With r²SCAN+rVV10, we obtain for CsP7 (#57) a 11 component of the elastic stiffness tensor in Voigt notation of 31.7 GPa, a 12 component of the elastic stiffness tensor in Voigt notation of 5.9 GPa, a 13 component of the elastic stiffness tensor in Voigt notation of 6.2 GPa, a 22 component of the elastic stiffness tensor in Voigt notation of 31.3 GPa, a 23 component of the elastic stiffness tensor in Voigt notation of 6.8 GPa and a 33 component of the elastic stiffness tensor in Voigt notation of 81.1 GPa. With r2SCAN meta-GGA, we obtain for Pd2Y2Zn3 (#12) a 46 component of the elastic stiffness tensor in Voigt notation of 0.5 GPa. With r²SCAN+rVV10, we obtain for C9H13ClN2O2 (#2) a 24 component of the elastic stiffness tensor in Voigt notation of -2.1 GPa, a 25 component of the elastic stiffness tensor in Voigt notation of 1.3 GPa, a 26 component of the elastic stiffness tensor in Voigt notation of 0.6 GPa, a 34 component of the elastic stiffness tensor in Voigt notation of 3.1 GPa, a 35 component of the elastic stiffness tensor in Voigt notation of 2.2 GPa and a 36 component of the elastic stiffness tensor in Voigt notation of -0.2 GPa. Calculations on F7InSr2 (#14) with r2SCAN meta-GGA yield a 11 component of the elastic stiffness tensor in Voigt notation of 89.6 GPa, a 12 component of the elastic stiffness tensor in Voigt notation of 54.1 GPa, a 13 component of the elastic stiffness tensor in Voigt notation of 51.7 GPa, a 22 component of the elastic stiffness tensor in Voigt notation of 133 GPa, a 23 component of the elastic stiffness tensor in Voigt notation of 59.4 GPa and a 33 component of the elastic stiffness tensor in Voigt notation of 131 GPa. Calculations on Ag6F5 (#12) with r2SCAN meta-GGA yield a 11 component of the elastic stiffness tensor in Voigt notation of 123 GPa, a 12 component of the elastic stiffness tensor in Voigt notation of 73.3 GPa, a 13 component of the elastic stiffness tensor in Voigt notation of 71.5 GPa, a 22 component of the elastic stiffness tensor in Voigt notation of 106 GPa, a 23 component of the elastic stiffness tensor in Voigt notation of 64.8 GPa and a 33 component of the elastic stiffness tensor in Voigt notation of 89.2 GPa. With r2SCAN meta-GGA, we obtain for K3O8P2Tb (#11) a 11 component of the elastic stiffness tensor in Voigt notation of 94.9 GPa, a 12 component of the elastic stiffness tensor in Voigt notation of 24.4 GPa, a 13 component of the elastic stiffness tensor in Voigt notation of 33.5 GPa, a 22 component of the elastic stiffness tensor in Voigt notation of 121 GPa, a 23 component of the elastic stiffness tensor in Voigt notation of 41.8 GPa and a 33 component of the elastic stiffness tensor in Voigt notation of 154 GPa. With r2SCAN meta-GGA, we obtain for Au3CaY2 (#123) a 11 component of the elastic stiffness tensor in Voigt notation of 115 GPa, a 12 component of the elastic stiffness tensor in Voigt notation of 55.6 GPa, a 13 component of the elastic stiffness tensor in Voigt notation of 56.7 GPa, a 33 component of the elastic stiffness tensor in Voigt notation of 113 GPa, a 44 component of the elastic stiffness tensor in Voigt notation of 27.0 GPa and a 66 component of the elastic stiffness tensor in Voigt notation of 33.4 GPa. With r²SCAN+U, we obtain for NaUI6 (C2) a 44 component of the elastic stiffness tensor in Voigt notation of 4.4 GPa, a 55 component of the elastic stiffness tensor in Voigt notation of 3.8 GPa, a 66 component of the elastic stiffness tensor in Voigt notation of 3.1 GPa, a 15 component of the elastic stiffness tensor in Voigt notation of 0.7 GPa, a 25 component of the elastic stiffness tensor in Voigt notation of 0.7 GPa and a 35 component of the elastic stiffness tensor in Voigt notation of -0.5 GPa. Calculations on Y3Cu6Sn5 (Immm) with r2SCAN meta-GGA yield a 11 component of the elastic stiffness tensor in Voigt notation of 169 GPa, a 12 component of the elastic stiffness tensor in Voigt notation of 73.5 GPa, a 13 component of the elastic stiffness tensor in Voigt notation of 58.6 GPa, a 22 component of the elastic stiffness tensor in Voigt notation of 139 GPa, a 23 component of the elastic stiffness tensor in Voigt notation of 59.2 GPa and a 33 component of the elastic stiffness tensor in Voigt notation of 158 GPa. Calculations on C10H11ClN2O2S (#2) with r²SCAN+rVV10 yield a 45 component of the elastic stiffness tensor in Voigt notation of -2.2 GPa, a 46 component of the elastic stiffness tensor in Voigt notation of -0.3 GPa and a 56 component of the elastic stiffness tensor in Voigt notation of -0.6 GPa. Calculations on As4HfNi3PdTiZr (#6) with r2SCAN meta-GGA yield a 46 component of the elastic stiffness tensor in Voigt notation of -0.2 GPa. With r2SCAN meta-GGA, we obtain for FeHf2P (#11) a 11 component of the elastic stiffness tensor in Voigt notation of 290 GPa, a 12 component of the elastic stiffness tensor in Voigt notation of 104 GPa, a 13 component of the elastic stiffness tensor in Voigt notation of 83.1 GPa, a 22 component of the elastic stiffness tensor in Voigt notation of 246 GPa, a 23 component of the elastic stiffness tensor in Voigt notation of 123 GPa and a 33 component of the elastic stiffness tensor in Voigt notation of 243 GPa. With r2SCAN meta-GGA, we obtain for PRhSe (#198) a 11 component of the elastic stiffness tensor in Voigt notation of 346 GPa, a 12 component of the elastic stiffness tensor in Voigt notation of 65.9 GPa and a 44 component of the elastic stiffness tensor in Voigt notation of 85.4 GPa. Calculations on AgAuS2Te2 (#13) with r²SCAN+rVV10 yield a 11 component of the elastic stiffness tensor in Voigt notation of 66.6 GPa, a 12 component of the elastic stiffness tensor in Voigt notation of 29.8 GPa, a 13 component of the elastic stiffness tensor in Voigt notation of 43.5 GPa, a 22 component of the elastic stiffness tensor in Voigt notation of 47.2 GPa, a 23 component of the elastic stiffness tensor in Voigt notation of 34.5 GPa and a 33 component of the elastic stiffness tensor in Voigt notation of 93.6 GPa. Calculations on Ba2Pd6AuBi (R-3) with r2SCAN meta-GGA yield a 11 component of the elastic stiffness tensor in Voigt notation of 126 GPa, a 12 component of the elastic stiffness tensor in Voigt notation of 65.1 GPa, a 13 component of the elastic stiffness tensor in Voigt notation of 63.1 GPa, a 33 component of the elastic stiffness tensor in Voigt notation of 115 GPa, a 44 component of the elastic stiffness tensor in Voigt notation of 9.7 GPa and a 14 component of the elastic stiffness tensor in Voigt notation of -4.4 GPa. Calculations on As2MgPd7Te2 (#139) with r2SCAN meta-GGA yield a 11 component of the elastic stiffness tensor in Voigt notation of 153 GPa, a 12 component of the elastic stiffness tensor in Voigt notation of 96.3 GPa, a 13 component of the elastic stiffness tensor in Voigt notation of 74.3 GPa, a 33 component of the elastic stiffness tensor in Voigt notation of 170 GPa, a 44 component of the elastic stiffness tensor in Voigt notation of 27.7 GPa and a 66 component of the elastic stiffness tensor in Voigt notation of 71.2 GPa. Calculations on AgIn4Pd2Rh (#166) with r2SCAN meta-GGA yield a 11 component of the elastic stiffness tensor in Voigt notation of 172 GPa, a 12 component of the elastic stiffness tensor in Voigt notation of 104 GPa, a 13 component of the elastic stiffness tensor in Voigt notation of 88.4 GPa, a 33 component of the elastic stiffness tensor in Voigt notation of 199 GPa, a 44 component of the elastic stiffness tensor in Voigt notation of 18.7 GPa and a 14 component of the elastic stiffness tensor in Voigt notation of -13.7 GPa. Calculations on AlMnO5P (#14) with r²SCAN+U yield a 44 component of the elastic stiffness tensor in Voigt notation of 41.9 GPa, a 55 component of the elastic stiffness tensor in Voigt notation of 27.4 GPa, a 66 component of the elastic stiffness tensor in Voigt notation of 48.4 GPa, a 15 component of the elastic stiffness tensor in Voigt notation of 7.9 GPa, a 25 component of the elastic stiffness tensor in Voigt notation of -0.7 GPa and a 35 component of the elastic stiffness tensor in Voigt notation of 17.9 GPa. Calculations on BN2Zr4 (#63) with r2SCAN meta-GGA yield a 44 component of the elastic stiffness tensor in Voigt notation of 110 GPa, a 55 component of the elastic stiffness tensor in Voigt notation of 114 GPa and a 66 component of the elastic stiffness tensor in Voigt notation of 147 GPa. With r²SCAN+rVV10, we obtain for AsLa8S3Te4 (#166) a 11 component of the elastic stiffness tensor in Voigt notation of 116 GPa, a 12 component of the elastic stiffness tensor in Voigt notation of 36.4 GPa, a 13 component of the elastic stiffness tensor in Voigt notation of 53.6 GPa, a 33 component of the elastic stiffness tensor in Voigt notation of 103 GPa, a 44 component of the elastic stiffness tensor in Voigt notation of 56.2 GPa and a 14 component of the elastic stiffness tensor in Voigt notation of -25.1 GPa. With r2SCAN meta-GGA, we obtain for MgRu5Al6 (Immm) a 11 component of the elastic stiffness tensor in Voigt notation of 352 GPa, a 12 component of the elastic stiffness tensor in Voigt notation of 104 GPa, a 13 component of the elastic stiffness tensor in Voigt notation of 97.3 GPa, a 22 component of the elastic stiffness tensor in Voigt notation of 300 GPa, a 23 component of the elastic stiffness tensor in Voigt notation of 144 GPa and a 33 component of the elastic stiffness tensor in Voigt notation of 332 GPa. With r2SCAN meta-GGA, we obtain for AlTi6Zn5 (#65) a 11 component of the elastic stiffness tensor in Voigt notation of 228 GPa, a 12 component of the elastic stiffness tensor in Voigt notation of 18.9 GPa, a 13 component of the elastic stiffness tensor in Voigt notation of 123 GPa, a 22 component of the elastic stiffness tensor in Voigt notation of 230 GPa, a 23 component of the elastic stiffness tensor in Voigt notation of 122 GPa and a 33 component of the elastic stiffness tensor in Voigt notation of 129 GPa. With r2SCAN meta-GGA, we obtain for Ca3Mg7Rh4 (#12) a 11 component of the elastic stiffness tensor in Voigt notation of 91.3 GPa, a 12 component of the elastic stiffness tensor in Voigt notation of 50.6 GPa, a 13 component of the elastic stiffness tensor in Voigt notation of 37.9 GPa, a 22 component of the elastic stiffness tensor in Voigt notation of 88.2 GPa, a 23 component of the elastic stiffness tensor in Voigt notation of 47.2 GPa and a 33 component of the elastic stiffness tensor in Voigt notation of 89.1 GPa. With r2SCAN meta-GGA, we obtain for AlInN2 (#33) a 44 component of the elastic stiffness tensor in Voigt notation of 82.6 GPa, a 55 component of the elastic stiffness tensor in Voigt notation of 78.1 GPa and a 66 component of the elastic stiffness tensor in Voigt notation of 93.0 GPa. With r2SCAN meta-GGA, we obtain for CdGaGd (#189) a 11 component of the elastic stiffness tensor in Voigt notation of 131 GPa, a 12 component of the elastic stiffness tensor in Voigt notation of 36.0 GPa, a 13 component of the elastic stiffness tensor in Voigt notation of 47.8 GPa, a 33 component of the elastic stiffness tensor in Voigt notation of 123 GPa and a 44 component of the elastic stiffness tensor in Voigt notation of 63.1 GPa. With r2SCAN meta-GGA, we obtain for EuRhIn (Pnma) a 44 component of the elastic stiffness tensor in Voigt notation of 33.6 GPa, a 55 component of the elastic stiffness tensor in Voigt notation of 27.2 GPa and a 66 component of the elastic stiffness tensor in Voigt notation of 26.2 GPa. Calculations on Ag2F8Zr (#164) with r2SCAN meta-GGA (remark: elastically unstable) yield a 11 component of the elastic stiffness tensor in Voigt notation of 68.9 GPa, a 12 component of the elastic stiffness tensor in Voigt notation of 111 GPa, a 13 component of the elastic stiffness tensor in Voigt notation of 36.8 GPa, a 33 component of the elastic stiffness tensor in Voigt notation of 196 GPa, a 44 component of the elastic stiffness tensor in Voigt notation of 11.8 GPa and a 14 component of the elastic stiffness tensor in Voigt notation of 0.2 GPa. Calculations on La2MnSe5Sn (#36) with r²SCAN+rVV10 yield a 44 component of the elastic stiffness tensor in Voigt notation of 19.2 GPa, a 55 component of the elastic stiffness tensor in Voigt notation of 44.8 GPa and a 66 component of the elastic stiffness tensor in Voigt notation of 20.8 GPa. Calculations on RhRuScZr (#99) with r2SCAN meta-GGA yield a 11 component of the elastic stiffness tensor in Voigt notation of 280 GPa, a 12 component of the elastic stiffness tensor in Voigt notation of 122 GPa, a 13 component of the elastic stiffness tensor in Voigt notation of 101 GPa, a 33 component of the elastic stiffness tensor in Voigt notation of 288 GPa, a 44 component of the elastic stiffness tensor in Voigt notation of 60.0 GPa and a 66 component of the elastic stiffness tensor in Voigt notation of 64.3 GPa. With r2SCAN meta-GGA, we obtain for InRh3Sn2Y3 (#38) a 11 component of the elastic stiffness tensor in Voigt notation of 124 GPa, a 12 component of the elastic stiffness tensor in Voigt notation of 98.3 GPa, a 13 component of the elastic stiffness tensor in Voigt notation of 98.5 GPa, a 22 component of the elastic stiffness tensor in Voigt notation of 153 GPa, a 23 component of the elastic stiffness tensor in Voigt notation of 90.7 GPa and a 33 component of the elastic stiffness tensor in Voigt notation of 158 GPa. Calculations on Ge2La6S14Sc (#143) with r2SCAN meta-GGA yield a 11 component of the elastic stiffness tensor in Voigt notation of 106 GPa, a 12 component of the elastic stiffness tensor in Voigt notation of 38.1 GPa, a 13 component of the elastic stiffness tensor in Voigt notation of 49.8 GPa, a 33 component of the elastic stiffness tensor in Voigt notation of 78.6 GPa, a 44 component of the elastic stiffness tensor in Voigt notation of 36.6 GPa and a 14 component of the elastic stiffness tensor in Voigt notation of -2.6 GPa. With r2SCAN meta-GGA, we obtain for InRh4Y (#216) a 11 component of the elastic stiffness tensor in Voigt notation of 234 GPa, a 12 component of the elastic stiffness tensor in Voigt notation of 145 GPa and a 44 component of the elastic stiffness tensor in Voigt notation of 75.2 GPa.